## ZrNiGe4 (space group P4/mmm)
PBEsol+DMFT results
electronic heat capacity coefficient γ: 7.080 mJ/(mol K²)

## Pd2Si (space group Pnma)
r²SCAN results
energy above hull: 0.0 meV/atom
cohesive energy: 4.97 eV/atom
states at Fermi level: 0.19 per eV per atom
unenhanced Sommerfeld coefficient: 1.35 mJ/(mol K²)
density: 9.39 g/cm³
lab value: Pd2Si (Fe2P type, P-62m): density 9.589 g/cm³ (X-ray density); Pd2Si (P-62m): Sommerfeld coefficient 1.659 mJ/(mol K²) (low-temperature specific heat)

## K3LaY2Te6 (space group C2/m)
GGA-PBEsol results
mean linear thermal expansion coefficient at 300 K: 18.21 10⁻⁶/K
mean Grüneisen parameter at 300 K: 1.372
heat capacity at constant pressure at 300 K: 299.5 J/(mol K)
entropy at 298.15 K: 540.7 J/(mol K)
mean electronic relative permittivity: 6.815
long-wavelength refractive index (mean over directions): 2.611

## Hf (space group P6/mmm)
r²SCAN results
isochoric heat capacity (50 K): 12.3 J/(mol K)
isochoric heat capacity (100 K): 20.4 J/(mol K)
isochoric heat capacity (200 K): 23.7 J/(mol K)
isochoric heat capacity (298 K): 24.4 J/(mol K)
isochoric heat capacity (600 K): 24.8 J/(mol K)
isochoric heat capacity (1000 K): 24.9 J/(mol K)
lab value: Hf (hcp, P63/mmc): heat capacity 6.1 cal/(mol K)

## CaRhSi (space group P4/nmm)
PBEsol+DMFT results
electronic heat capacity coefficient γ: 3.315 mJ/(mol K²)

## Os4Al13 (space group C2/m)
r²SCAN results
energy above hull: 0.0 meV/atom
cohesive energy: 5.16 eV/atom
states at Fermi level: 0.27 per eV per atom
unenhanced Sommerfeld coefficient: 10.7 mJ/(mol K²)
density: 7.11 g/cm³
formation energy with spin-orbit coupling: -0.489 eV/atom

## Pd6AuZn5 (space group Immm)
r²SCAN results
energy above hull: 0.0 meV/atom
cohesive energy: 3.49 eV/atom
states at Fermi level: 0.21 per eV per atom
unenhanced Sommerfeld coefficient: 5.8 mJ/(mol K²)
density: 11.22 g/cm³
formation energy with spin-orbit coupling: -0.535 eV/atom

## MgRu2Ge (space group Fm-3m)
r²SCAN results
energy above hull: 115 meV/atom
cohesive energy: 4.71 eV/atom
states at Fermi level: 0.86 per eV per atom
unenhanced Sommerfeld coefficient: 8.12 mJ/(mol K²)
density: 8.98 g/cm³